DFT results

Compound; Symmetry; Functional; Closest Au–Au contact distance [angstrom]; Au–Sn nearest-neighbor distance [angstrom]; Au–Bi nearest-neighbor distance [angstrom]
Au6BiSn; Pmm2; DFT (r2SCAN); 2.81; 2.94; 3.02